{"compound": "AlIn₂P₃", "space_group": "No. 20", "method": "GFN1-xTB (tight binding)", "remark": "doubtful: the cell isn't fully relaxed", "volume of the unit cell [Å³]": 590.4, "number of atoms in the cell": 24}